Simulation summary

r²SCAN gives InZr4SiN2 [P-6m2] a ΔE_f of -1.2 eV/atom.
WC predicts that In2GaAl3P6 [P31m] (remark: doubtful: it includes the strain energy of another functional's geometry) has a ΔE_f of -0.4 eV/atom.
r²SCAN gives Cu2Rh3Ca [P6/mmm] a ΔE_f of -0.1 eV/atom.
r2SCAN+rVV10 gives Zn2CaO3 [Imm2] a ΔE_f of -2.1 eV/atom.
PBEsol predicts that CaTiF6 [R-3] has a ΔE_f of -3.6 eV/atom.
r²SCAN gives Cr8MoV2 [C2/m] a ΔE_f of 0.1 eV/atom.
r²SCAN gives BaAl3Ge2 [C2/m] a ΔE_f of -0.3 eV/atom.
r2SCAN+rVV10 gives MgY2Se4 [Fd-3m] a ΔE_f of -2.0 eV/atom.
r²SCAN predicts that NaGaCr2O8 [C2/m] has a ΔE_f of -1.9 eV/atom.
r2SCAN+rVV10 predicts that C16H8Br4I3S12 [P-1] has a ΔE_f of 0.2 eV/atom.
r²SCAN gives RbB6 [Pm-3m] a ΔE_f of 0.0 eV/atom.
PET-OMat-S (machine-learned potential) predicts that Ni3Cu3Li2 [Fmmm] has a ΔE_f of 0.0 eV/atom.
r²SCAN gives AlZn2Zr3 [P4/mmm] a ΔE_f of -0.4 eV/atom.
r2SCAN+rVV10 predicts that Nb2O7Se [P21] (NM calculation) has a ΔE_f of -2.3 eV/atom.
LDA predicts that Ca6Se3S2 [C2/m] (remark: doubtful: it includes the strain energy of another functional's geometry) has a ΔE_f of -1.9 eV/atom.
r²SCAN predicts that Cu2MgSiOTe3 [Cm] has a ΔE_f of -0.6 eV/atom.
HSE06 predicts that cubic PbF2 (remark: doubtful: it includes the strain energy of another functional's geometry) has a ΔE_f of -2.4 eV/atom. Experimentally, it has a formation enthalpy of -675.99 kJ/mol (β, 298.15 K).
BEEF-vdW predicts that Al3GaSbPAs2 [Imm2] (Imm2 chemical order, 50% hetero-pairs) (remark: doubtful: it includes the strain energy of another functional's geometry) has a ΔE_f of -0.4 eV/atom.
r²SCAN predicts that Sn3Pd4RhSr2 [P-4m2] has a ΔE_f of -0.6 eV/atom.
r²SCAN gives Cr5Mo3 [Cmmm] a ΔE_f of 0.1 eV/atom.
r2SCAN+rVV10 gives SnBa4S5 [I4] a ΔE_f of -2.0 eV/atom.
r²SCAN predicts that Pd13Ga2 [P-1] has a ΔE_f of -0.3 eV/atom.
r²SCAN gives Nb4ZnGeC2 [P-6m2] a ΔE_f of -0.5 eV/atom.
r²SCAN gives Al2Ir2FeMnTi2 [P-4m2] a ΔE_f of -0.7 eV/atom.
r2SCAN+rVV10 gives AmKPo2 [R-3m] a ΔE_f of -1.2 eV/atom.
vdW-DF2 predicts that chalcopyrite InCuSe2 has a ΔE_f of -0.5 eV/atom. Experimentally, it has a formation enthalpy of -200 kJ/mol.
r²SCAN gives CrSr3S5 [P63/mcm] a ΔE_f of -1.8 eV/atom.
r2SCAN+D4 predicts that antiperovskite K3OI has a ΔE_f of -1.5 eV/atom.
r2SCAN+rVV10 predicts that Fr6Cl5 [C2/m] has a ΔE_f of -2.0 eV/atom.
r²SCAN predicts that In2PbBr6 [R3] has a ΔE_f of -1.1 eV/atom.
r²SCAN predicts that CrYLaO6 [P1] has a ΔE_f of -3.0 eV/atom.
OFR2 gives Ta2TiSi2C5 [P3m1] a ΔE_f of -0.1 eV/atom.